YCoRhSi2 in I-4m2 by r²SCAN => energy above hull 21 meV/atom, cohesive energy 5.68 eV/atom, states at Fermi level 0.45 per eV per atom, unenhanced Sommerfeld coefficient 5.30 mJ/(mol K²), density 6.62 g/cm³
Sc6Rh5Cu intermetallic in No. 71 by r²SCAN => energy above hull 14 meV/atom, cohesive energy 5.53 eV/atom, states at Fermi level 0.49 per eV per atom, unenhanced Sommerfeld coefficient 13.9 mJ/(mol K²), density 7.06 g/cm³
Ca2Ag3Al in Fmmm by r²SCAN => energy above hull 69 meV/atom, cohesive energy 2.98 eV/atom, states at Fermi level 0.65 per eV per atom, unenhanced Sommerfeld coefficient 9.18 mJ/(mol K²), density 5.14 g/cm³
NaCuO2 (sodium cuprate(III)) in No. 12 by r²SCAN => vibrational entropy (50 K) 4.4 J/(mol K), vibrational entropy (100 K) 19.2 J/(mol K), vibrational entropy (200 K) 52.4 J/(mol K), vibrational entropy (298 K) 80.4 J/(mol K), vibrational entropy (600 K) 140.4 J/(mol K), vibrational entropy (1000 K) 189.2 J/(mol K)
RhIn6Sb2 (rhodium indium antimonide) in No. 189 by r2SCAN+rVV10 => energy above hull 121 meV/atom, cohesive energy 3.18 eV/atom, states at Fermi level 0.35 per eV per atom, unenhanced Sommerfeld coefficient 7.38 mJ/(mol K²), density 7.83 g/cm³, formation energy with spin-orbit coupling -0.144 eV/atom
Y2Pt3ZnAl4 intermetallic in No. 115 by r²SCAN => energy above hull 33 meV/atom, cohesive energy 5.15 eV/atom, states at Fermi level 0.58 per eV per atom, unenhanced Sommerfeld coefficient 13.7 mJ/(mol K²), density 8.48 g/cm³, formation energy with spin-orbit coupling -1.034 eV/atom
ZrTi in Pnma by r²SCAN => energy above hull 55 meV/atom, cohesive energy 5.13 eV/atom, states at Fermi level 0.94 per eV per atom, unenhanced Sommerfeld coefficient 4.42 mJ/(mol K²), density 5.67 g/cm³
NdIr2B2 (neodymium iridium boride) in No. 70 by r²SCAN => volume at 300 K 15.14 Å³/atom, density at 300 K 12.07 g/cm³, static bulk modulus 203 GPa, bulk modulus at 0 K 200 GPa, bulk modulus at 300 K 197 GPa, heat capacity at constant pressure at 300 K 105.5 J/(mol K)
V6MnGa intermetallic in No. 38 by r²SCAN => energy above hull 86 meV/atom, cohesive energy 4.37 eV/atom, states at Fermi level 0.92 per eV per atom, unenhanced Sommerfeld coefficient 17.36 mJ/(mol K²), density 6.79 g/cm³
Mg8NiSn2 intermetallic in No. 71 by r²SCAN => energy above hull 71 meV/atom, cohesive energy 2.36 eV/atom, states at Fermi level 0.31 per eV per atom, unenhanced Sommerfeld coefficient 8.1 mJ/(mol K²), density 3.51 g/cm³, formation energy with spin-orbit coupling -0.105 eV/atom
Mg2PdZn intermetallic in No. 123 by r²SCAN => energy above hull 45 meV/atom, cohesive energy 2.67 eV/atom, states at Fermi level 0.29 per eV per atom, unenhanced Sommerfeld coefficient 2.68 mJ/(mol K²), density 5.56 g/cm³
MoPt3Si5 (molybdenum platinum silicide) in No. 156 by PBEsol+DMFT => electronic heat capacity coefficient γ 10.737 mJ/(mol K²)